Calculated properties

formula, symmetry, case, theory, surface ionization potential [eV], experiment
Ca3S4Sn, P4/mmm, "(111) face, top layer half a plane of SnS, then CaS, from the bulk band edges", HSE06, 3.48, -
C4H8CuN4O8, C2/c, "(110) face, top layer 2 H, then O, from the bulk band edges", HSE06, 7.27, -
B2InO6Sc, R-3, "(10-14) face, top layer half a plane of O, then half a plane of O and ScInB2O2, from the bulk band edges", HSE06, 8.40, -
CH3CoNa3O7P2, P2_1/m, "(110) face, top layer HO (out of NaHO2), then Co, from the bulk band edges", r2SCAN+rVV10, 3.37, -
AlInSb2, P-4m2, "(100) face, film 20.2 angstroms in thickness", SOGGA, 4.53, -
Cd4SiAs4, I41/amd, (101) surface, r2SCAN+rVV10, 4.56, -
GaO2Pd, R-3m, "(11-20) face, film 5.9 angstroms in thickness", PBEsol, 4.99, -
Cl2Ni3O10Se4, C2/m, "(010) face, top layer 3 O, then Ni, from the bulk band edges", r2SCAN+U, 6.80, -
BiRhZr, F-43m, "(110) face, top layer BiRhZr, then BiRhZr, from the bulk band edges", HSE06, 4.21, -
B2CoO6Sn, R-3, "(01-12) face, top layer half a plane of O, then half a plane of B2O2, half a plane of O and CoSn, from the bulk band edges", HSE06, 8.31, -
BaSnSi3O9, P-6c2, (11-20) surface, r²SCAN, 6.16, -
Ag2O4SiZn, Pc, (010) face, r²SCAN, 5.68, -
magnesium polonide, R-3m, (01-15) face, r2SCAN+rVV10, 4.81, -
MgB12C2, Imma, (101) surface, r²SCAN, 3.70, -
half-Heusler YNiBi, F-43m, "(111) surface, ending in Y over Ni, from the bulk band edges", HSE06, 3.15, -
MgBe4Se4S, R3m, (11-20) surface, r2SCAN+rVV10, 6.17, -
HgNa2Se4Sn, I-4, "(100) face, film 13.5 angstroms in thickness", AM05, 5.39, -
bismuth niobate, I4_1/a, "(101) face, film 9.6 angstroms in thickness", PBEsol, 6.00, -
tungsten diselenide, P6_3/mmc, (0001) face, r2SCAN+rVV10, 5.22, "surface ionisation energy 5.3 eV ((0001) face, photoemission)"
As2Ca2Cd, Cmc2_1, (130) face, r²SCAN, 3.68, -
CaGe2Sr3, Ibam, "(010) face, top layer Sr, then Ge, from the bulk band edges", HSE06, 2.44, -
As4BGa3, Pmn2_1, (010) face, r²SCAN, 4.98, -
BaMn2O3, Immm, "(011) surface, ending in half a plane of Ba over O, from the bulk band edges", r2SCAN+U, 2.35, -
VNbO4, C2/m, "(110) surface, 7.3 Å film", r2SCAN+D3(BJ)-ATM, 4.91, -